Simulation summary

r2SCAN+U gives orthorhombic SrMg2VF8 in Cmmm, No. 65 a μ_0M of 0.22 T.

r2SCAN+rVV10 predicts that orthorhombic CsLiUTe3 in Cmcm, No. 63 has a μ_0M of 0.11 T.

r²SCAN predicts that orthorhombic VNi5Pt6 in Cmmm, No. 65 has a μ_0M of 0.33 T and a spin polarization at the Fermi level of -56 %.

r²SCAN gives YCu2F6 in C2/m a μ_0M of 0.096 T and a spin polarization at the Fermi level of -100 %.

r²SCAN gives cubic Cu3Ir4O12 in Im-3, No. 204 a μ_0M of 0.30 T and a spin polarization at the Fermi level of 10 %.

r2SCAN+U predicts that monoclinic Li3Cu4CoO8 in C2/m, No. 12 has a μ_0M of 0.14 T and a spin polarization at the Fermi level of 60 %.

r2SCAN+U predicts that monoclinic Ba2V5O8(PO4)4 in Cm, No. 8 has a μ_0M of 0.023 T.

r²SCAN gives tetragonal Ti4CrTc5 in P4/mmm, No. 123 a μ_0M of 0.001 T and a spin polarization at the Fermi level of 1 %.

r2SCAN+U+rVV10 predicts that MnTeF2 in R-3m has a μ_0M of 0.71 T and a spin polarization at the Fermi level of 2 %.

r²SCAN predicts that tetragonal Cu2MgMnS4 in I-42m, No. 121 has a μ_0M of 0.23 T and a spin polarization at the Fermi level of 100 %.

r2SCAN+U predicts that trigonal CsNpVCl6 in P312, No. 149 has a μ_0M of 0.26 T.

r2SCAN+U+rVV10 predicts that CsNaMoBr6 in P312 has a μ_0M of 0.067 T.

r2SCAN+U predicts that cubic Cs2TlMoF6 in Fm-3m, No. 225 has a μ_0M of 0.17 T.

r2SCAN+U+rVV10 predicts that RbYNiCl6 in P312 has a μ_0M of 0.087 T.

r²SCAN gives orthorhombic NiPt2 in Immm, No. 71 a μ_0M of 0.48 T and a spin polarization at the Fermi level of -52 %.

r2SCAN+U gives orthorhombic CaNi2O4 in Cmcm, No. 63 a μ_0M of 0.33 T and a spin polarization at the Fermi level of 100 %.

r²SCAN gives CrFeGe2 in P21 a μ_0M of 0.87 T and a spin polarization at the Fermi level of -68 %.

r²SCAN gives monoclinic Sc3ZnIn3 in C2/m, No. 12 a μ_0M of 0.062 T and a spin polarization at the Fermi level of 19 %.

r²SCAN predicts that Y6IrIn2 in Amm2 has a μ_0M of 0.10 T and a spin polarization at the Fermi level of 56 %.

r²SCAN gives tetragonal La2Rh2AsPO2 in P4mm, No. 99 a μ_0M of 0.049 T and a spin polarization at the Fermi level of 35 %.

r2SCAN+U gives monoclinic RaNiAtO6 in C2, No. 5 a μ_0M of 0.081 T.

r2SCAN+rVV10 predicts that Cs2HgNbCl6 in C2/m has a μ_0M of 0.031 T.

r²SCAN predicts that Ni12ZnSn3 in P4/mmm has a μ_0M of 0.13 T and a spin polarization at the Fermi level of -63 %.

r²SCAN gives Sc5Co2Sb in I4/mcm a μ_0M of 0.012 T and a spin polarization at the Fermi level of -4 %.

r2SCAN+rVV10 gives orthorhombic AgMnIn2Te4 in Fmm2, No. 42 a μ_0M of 0.20 T and a spin polarization at the Fermi level of -22 %.

r²SCAN predicts that tetragonal V2FeRu in P4/mmm, No. 123 has a μ_0M of 0.27 T and a spin polarization at the Fermi level of 12 %.

r²SCAN gives tetragonal Hf3Cu2Au in P4mm, No. 99 a μ_0M of 0.035 T and a spin polarization at the Fermi level of 13 %.

r²SCAN gives tetragonal AcCoPH in P4/nmm, No. 129 a μ_0M of 0.13 T and a spin polarization at the Fermi level of 5 %.

r2SCAN+U gives rhombohedral CdMn2TiO6 in R3, No. 146 a μ_0M of 0.85 T.

r²SCAN gives orthorhombic Fe5NiPt6 in Cmmm, No. 65 a μ_0M of 1.38 T and a spin polarization at the Fermi level of -45 %.

r2SCAN+U+rVV10 predicts that trigonal CsMgMoCl6 in P312, No. 149 has a μ_0M of 0.13 T.

r²SCAN predicts that rhombohedral Na2AmIO6 in R-3, No. 148 has a μ_0M of 0.52 T.